First-principles data

According to r2SCAN, titanium silicide (TiSi₂) [P2₁/m, no. 11] has a cell volume V of 84.97 Å³ and a number of formula units Z of 2. At the LDA level, TaCr₂ intermetallic [Fd3̄m, no. 227] shows a unit cell volume (Z = 8) of 314.3 Å³.